r²SCAN gives MgRu3Ta2 (P4/mmm, No. 123) an ε2 at 0.5 eV excluding the intraband (Drude) term of 37, an ε2 at 0.75 eV excluding the intraband (Drude) term of 27, an ε2 at 1 eV excluding the intraband (Drude) term of 27, an ε2 at 1.25 eV excluding the intraband (Drude) term of 26, an ε2 at 1.5 eV excluding the intraband (Drude) term of 24 and an ε2 at 2 eV excluding the intraband (Drude) term of 26.
r²SCAN gives Ga2La3Rh4 (C2/m, No. 12) an ε2 at 3 eV excluding the intraband (Drude) term of 15 and an ε2 at 5 eV excluding the intraband (Drude) term of 6.6.
r²SCAN predicts that Al2BaMgSi (Imm2, No. 44) has an ε2 at 3 eV excluding the intraband (Drude) term of 19 and an ε2 at 5 eV excluding the intraband (Drude) term of 4.7.
r²SCAN gives AgSrZn3 (Cmcm, No. 63) an ε2 at 0.5 eV excluding the intraband (Drude) term of 113, an ε2 at 0.75 eV excluding the intraband (Drude) term of 66, an ε2 at 1 eV excluding the intraband (Drude) term of 42, an ε2 at 1.25 eV excluding the intraband (Drude) term of 31, an ε2 at 1.5 eV excluding the intraband (Drude) term of 24 and an ε2 at 2 eV excluding the intraband (Drude) term of 11.
r²SCAN predicts that Nb2S (C2/m, No. 12) has an ε2 at 3 eV excluding the intraband (Drude) term of 16 and an ε2 at 5 eV excluding the intraband (Drude) term of 9.8.
r²SCAN gives SrCu2Au3 (P6/mmm) an ε2 at 3 eV excluding the intraband (Drude) term of 7.7 and an ε2 at 5 eV excluding the intraband (Drude) term of 3.9.
r²SCAN gives PdZnZr6 (Pm-3, No. 200) an ε2 at 0.5 eV excluding the intraband (Drude) term of 75, an ε2 at 0.75 eV excluding the intraband (Drude) term of 51, an ε2 at 1 eV excluding the intraband (Drude) term of 46, an ε2 at 1.25 eV excluding the intraband (Drude) term of 43, an ε2 at 1.5 eV excluding the intraband (Drude) term of 43 and an ε2 at 2 eV excluding the intraband (Drude) term of 25.
r²SCAN gives CaRh2In9 (P6/mmm) an ε2 at 3 eV excluding the intraband (Drude) term of 14 and an ε2 at 5 eV excluding the intraband (Drude) term of 5.2.
r²SCAN predicts that AlRe2 (I4/mmm, No. 139) has an ε2 at 0.5 eV excluding the intraband (Drude) term of 4.1, an ε2 at 0.75 eV excluding the intraband (Drude) term of 6.8, an ε2 at 1 eV excluding the intraband (Drude) term of 9.2, an ε2 at 1.25 eV excluding the intraband (Drude) term of 11, an ε2 at 1.5 eV excluding the intraband (Drude) term of 12 and an ε2 at 2 eV excluding the intraband (Drude) term of 18.
r²SCAN gives Al3La4O10 (I4/mmm, No. 139) an ε2 at 0.5 eV excluding the intraband (Drude) term of 0.02, an ε2 at 0.75 eV excluding the intraband (Drude) term of 0.67, an ε2 at 1 eV excluding the intraband (Drude) term of 1.6, an ε2 at 1.25 eV excluding the intraband (Drude) term of 2.7, an ε2 at 1.5 eV excluding the intraband (Drude) term of 3.5 and an ε2 at 2 eV excluding the intraband (Drude) term of 1.6.
r²SCAN gives Al5IrRh4 (P4/mmm, No. 123) an ε2 at 0.5 eV excluding the intraband (Drude) term of 18, an ε2 at 0.75 eV excluding the intraband (Drude) term of 22, an ε2 at 1 eV excluding the intraband (Drude) term of 22, an ε2 at 1.25 eV excluding the intraband (Drude) term of 20, an ε2 at 1.5 eV excluding the intraband (Drude) term of 18 and an ε2 at 2 eV excluding the intraband (Drude) term of 14.
r²SCAN predicts that Ca4IrMg (C2/c, No. 15) has an ε2 at 0.5 eV excluding the intraband (Drude) term of 78, an ε2 at 0.75 eV excluding the intraband (Drude) term of 46, an ε2 at 1 eV excluding the intraband (Drude) term of 30, an ε2 at 1.25 eV excluding the intraband (Drude) term of 19, an ε2 at 1.5 eV excluding the intraband (Drude) term of 13 and an ε2 at 2 eV excluding the intraband (Drude) term of 7.3.
r²SCAN gives BaIn12Pd6 (R-3m, No. 166) an ε2 at 0.5 eV excluding the intraband (Drude) term of 128, an ε2 at 0.75 eV excluding the intraband (Drude) term of 71, an ε2 at 1 eV excluding the intraband (Drude) term of 53, an ε2 at 1.25 eV excluding the intraband (Drude) term of 41, an ε2 at 1.5 eV excluding the intraband (Drude) term of 29 and an ε2 at 2 eV excluding the intraband (Drude) term of 21.
r²SCAN gives Al4Ir3La2Ni (P-4m2, No. 115) an ε2 at 3 eV excluding the intraband (Drude) term of 15 and an ε2 at 5 eV excluding the intraband (Drude) term of 6.3.
r²SCAN predicts that AgCa2In3 (Pmm2, No. 25) has an ε2 at 3 eV excluding the intraband (Drude) term of 10 and an ε2 at 5 eV excluding the intraband (Drude) term of 4.6.
r²SCAN predicts that Au4Ba3Mg2Zn2 (P-3m1, No. 164) has an ε2 at 3 eV excluding the intraband (Drude) term of 3.8 and an ε2 at 5 eV excluding the intraband (Drude) term of 5.1.
r²SCAN predicts that NiSiY (P-6m2, No. 187) has an ε2 at 0.5 eV excluding the intraband (Drude) term of 22, an ε2 at 0.75 eV excluding the intraband (Drude) term of 39, an ε2 at 1 eV excluding the intraband (Drude) term of 31, an ε2 at 1.25 eV excluding the intraband (Drude) term of 19, an ε2 at 1.5 eV excluding the intraband (Drude) term of 17 and an ε2 at 2 eV excluding the intraband (Drude) term of 11.
r²SCAN gives MgSc2Se3 (Immm, No. 71) an ε2 at 0.5 eV excluding the intraband (Drude) term of 13, an ε2 at 0.75 eV excluding the intraband (Drude) term of 12, an ε2 at 1 eV excluding the intraband (Drude) term of 12, an ε2 at 1.25 eV excluding the intraband (Drude) term of 11, an ε2 at 1.5 eV excluding the intraband (Drude) term of 4.8 and an ε2 at 2 eV excluding the intraband (Drude) term of 1.7.
r²SCAN gives CrIrPd2 (P4/mmm, No. 123) an ε2 at 0.5 eV excluding the intraband (Drude) term of 135, an ε2 at 0.75 eV excluding the intraband (Drude) term of 79, an ε2 at 1 eV excluding the intraband (Drude) term of 53, an ε2 at 1.25 eV excluding the intraband (Drude) term of 38, an ε2 at 1.5 eV excluding the intraband (Drude) term of 29 and an ε2 at 2 eV excluding the intraband (Drude) term of 18.
r²SCAN gives BiScZr2 (Cmcm, No. 63) an ε2 at 3 eV excluding the intraband (Drude) term of 16 and an ε2 at 5 eV excluding the intraband (Drude) term of 10.
r2SCAN+rVV10 predicts that Bi2CaGa2 (R-3m, No. 166) has an ε2 at 0.5 eV excluding the intraband (Drude) term of 3.0, an ε2 at 0.75 eV excluding the intraband (Drude) term of 5.3, an ε2 at 1 eV excluding the intraband (Drude) term of 6.2, an ε2 at 1.25 eV excluding the intraband (Drude) term of 7.9, an ε2 at 1.5 eV excluding the intraband (Drude) term of 12 and an ε2 at 2 eV excluding the intraband (Drude) term of 16.
r²SCAN predicts that AuCu6Sn (P-6m2, No. 187) has an ε2 at 0.5 eV excluding the intraband (Drude) term of 114, an ε2 at 0.75 eV excluding the intraband (Drude) term of 71, an ε2 at 1 eV excluding the intraband (Drude) term of 57, an ε2 at 1.25 eV excluding the intraband (Drude) term of 35, an ε2 at 1.5 eV excluding the intraband (Drude) term of 17 and an ε2 at 2 eV excluding the intraband (Drude) term of 8.5.
r²SCAN predicts that La2Au3ZnAl4 (P-4m2) has an ε2 at 0.5 eV excluding the intraband (Drude) term of 54, an ε2 at 0.75 eV excluding the intraband (Drude) term of 34, an ε2 at 1 eV excluding the intraband (Drude) term of 26, an ε2 at 1.25 eV excluding the intraband (Drude) term of 23, an ε2 at 1.5 eV excluding the intraband (Drude) term of 18 and an ε2 at 2 eV excluding the intraband (Drude) term of 14.
r²SCAN predicts that CeIn2 (Imma, No. 74) has an ε2 at 0.5 eV excluding the intraband (Drude) term of 57, an ε2 at 0.75 eV excluding the intraband (Drude) term of 39, an ε2 at 1 eV excluding the intraband (Drude) term of 29, an ε2 at 1.25 eV excluding the intraband (Drude) term of 27, an ε2 at 1.5 eV excluding the intraband (Drude) term of 25 and an ε2 at 2 eV excluding the intraband (Drude) term of 21.